DFT results

formula	space group	case	theory	surface energy [J/m2]
Cu2GeMgTe4	#82	(211) slab	r2SCAN	0.4